Calculated properties

Task: estimate the r2SCAN result for Ho3Ru4Si12 in Cmce.
Answer: Ru–Si nearest-neighbor distance 2.31 angstrom and Ho–Si nearest-neighbor distance 2.96 angstrom